First-principles data

| compound | theory | remark | n-type barrier height [eV] | p-type barrier height [eV] |
|---|---|---|---|---|
| film of VH2 (110) on InAs (110) | r²SCAN+rVV10 with HSE06 band edges | this method failed a lab check: a barrier's change between two metals on one substrate | -0.46 | 0.75 |
| Pnma SrRuO3(100) on Pnma GdScO3(100) | r²SCAN+rVV10 with HSE06 band edges | this method failed a lab check: a barrier's change between two metals on one substrate; 4f levels left out | 3.62 | 2.66 |